DFT results

TaZnSi2 (P4/mmm) was studied in r2SCAN, where its conventional cell volume equals 58.32 Å³, its number of formula units Z equals 1 and its volume per atom equals 14.58 Å³.

Within optB88-vdW, Au2 Bi3 In1 (P4/mmm) is found to have a conventional cell volume of 163.7 Å³ and a number of formula units Z of 1.

C1 Ge2 Si2 Sn1 (I-4m2) was studied in PET-OMAD-S (machine-learned potential), where its conventional cell volume equals 225.7 Å³ and its number of atoms in the cell equals 12.

Within PBEsol, Li1 Na1 Se3 Zr1 (C2/m) is found to have a conventional cell volume (24 atoms) of 522.4 Å³ and a volume per atom of 21.77 Å³.

Ge2 Ni11 Se4 (P4mm) was studied in r2SCAN+rVV10, where its conventional cell volume (17 atoms) equals 231.0 Å³.

Within r2SCAN, Li5 O6 Tc1 (C2/m) is found to have a conventional cell volume of 202.6 Å³ and a number of formula units Z of 2.

Within r2SCAN, Al1 H6 Na3 (Fm-3m) is found to have a conventional cell volume (40 atoms) of 454.0 Å³.

Within r2SCAN, Rb1 Sn1 Te2 (I4/mcm) is found to have a conventional cell volume (16 atoms) of 601.3 Å³.

Within PBE, Al1 Bi2 In1 (R-3m) is found to have a conventional cell volume (hexagonal axes) of 351.2 Å³ and a number of formula units Z of 3.

Ba2GaO4 (I4/mmm) was studied in r2SCAN, where its conventional cell volume (Z = 2) equals 213.9 Å³.

Ir4 Nb5 Pd1 (P4/mmm) was studied in PBEsol, where its conventional cell volume (10 atoms) equals 156.2 Å³.

YInHf2O7 (C2) was studied in SevenNet-0 (machine-learned potential), where its conventional cell volume (22 atoms) equals 351.8 Å³.

Mg3 Rh1 Sc2 (P4/mmm) was studied in LAK, where its conventional cell volume (Z = 1) equals 127.2 Å³.

rhombohedral LaAlO$_3$ was studied in SevenNet-l3i5 (machine-learned potential), where its conventional cell volume (hexagonal axes) equals 334.4 Å³ and its number of formula units Z equals 6.

Within HSE06, C1 La1 Rh2 Si2 (I4/mmm) is found to have a conventional cell volume of 192.6 Å³ and a number of formula units Z of 2.

Within r2SCAN, ScPd3Zn2 (Cmmm) is found to have a conventional cell volume of 180.5 Å³ and a number of atoms in the cell of 12.

Os2 Zr1 (I4/mmm) was studied in PBE, where its conventional cell volume (6 atoms) equals 100.4 Å³.

As2 Ba1 Na2 Sr1 (P-4m2) was studied in r2SCAN, where its conventional cell volume (6 atoms) equals 198.1 Å³.

C1 N3 U4 (Pm-3m) was studied in r2SCAN, where its conventional cell volume (8 atoms) equals 120.1 Å³ and its volume per atom equals 15.01 Å³.

Li3 O4 U1 (I4/mmm) was studied in HSE06, where its conventional cell volume (16 atoms) equals 166.6 Å³ and its volume per atom equals 10.41 Å³.

Within PBEsol, Hf2O (P-31m) is found to have a conventional cell volume of 134.7 Å³ and a number of atoms in the cell of 9.

Within PBEsol, Cr7 S8 (C2/m) (remark: not the ground state) is found to have a conventional cell volume of 424.2 Å³ and a number of atoms in the cell of 30.

Within PBEsol, CsLaIn2Br6 (R3) is found to have a conventional cell volume (hexagonal axes) of 1230 Å³, a number of formula units Z of 3 and a volume per atom of 40.99 Å³.

Within LDA, F6 Hf1 Zn1 (P-31c) is found to have a conventional cell volume (Z = 2) of 190.3 Å³.

Within PBE, Ba1 Ca3 O12 Ti4 (Im-3m) is found to have a conventional cell volume of 482.1 Å³ and a number of formula units Z of 2.

cubic SnWO$_4$ was studied in HSE06, where its conventional cell volume equals 438.0 Å³, its number of formula units Z equals 4 and its volume per atom equals 18.25 Å³.

Within r2SCAN0, Nb1 O6 Sr2 Yb1 (P2$_1$/c) is found to have a conventional cell volume of 273.0 Å³, a number of atoms in the cell of 20 and a volume per atom of 13.65 Å³.

Within r2SCAN, Os4AlGaO8 (F-43m) is found to have a conventional cell volume (56 atoms) of 618.5 Å³.

In1 N1 Ti3 (Pmmm) was studied in mBEEF, where its conventional cell volume (5 atoms) equals 74.39 Å³.

La16 O64 Rh1 Ti14 Tl16 V1 (P4mm) was studied in r2SCAN+U+rVV10, where its conventional cell volume equals 1665 Å³ and its number of formula units Z equals 1.

N1 Sc1 Zr3 (Cmcm) was studied in PBE, where its conventional cell volume (Z = 4) equals 387.6 Å³ and its volume per atom equals 19.38 Å³.

Within PBEsol, C4 Nb1 Zr4 (I4/m) is found to have a conventional cell volume (18 atoms) of 247.0 Å³ and a volume per atom of 13.72 Å³.